DFT results

ZnVO2S (space group P4/mmm) was studied in PBE (remark: another spin order may be lower), where its total magnetic moment equals 0.68 μB/formula unit.
Within SCAN, LiCuO2 (space group #166) (remark: not the ground state) is found to have a total spin moment of 2.0 μB per formula unit.
BaV3O8 (space group #11) was studied in r2SCAN+U, where its net magnetic moment per formula unit equals 0.00 μB.
Within r²SCAN, MnPt7 (space group #225) is found to have a net moment per formula unit of 0.00 μB.